First-principles data

Calculations on monoclinic MnAmTeO₆ (space group C2/c, monoclinic) with r2SCAN+U yield a site moments (Mn) of 3.41 μB and a site moments (Am) of 5.41 μB.
With r2SCAN, we obtain for cubic Ca₆TaO₈ (space group Fm3̄m, cubic) a site moments (Ta) of 0.07 μB.
With r2SCAN, we obtain for cubic Mn₂NiGa a site moments (Ni) of 0.14 μB.
Calculations on orthorhombic Fe₂Ni₅Si (space group Pbam, orthorhombic) with r2SCAN yield a site moments (Fe) of 3.10 μB.
With r2SCAN+rVV10, we obtain for tetragonal Sr₂Eu₂P₂O (space group I4/mmm, tetragonal) a site moments (Eu) of 6.57 μB, a site moments (P) of -0.06 μB and a site moments (O) of -0.08 μB.
With r2SCAN+U, we obtain for trigonal CsTlUCl₆ (space group P3̄1c, trigonal) a site moments (U) of 1.89 μB.
Calculations on V6W3Mo (space group P21/m) with r2SCAN yield a site moments (Mo) of -0.05 μB.
Calculations on TlCuOsCl6 (space group C2) with r2SCAN+rVV10 yield a site moments (Cu) of 0.38 μB and a site moments (Os) of 0.85 μB.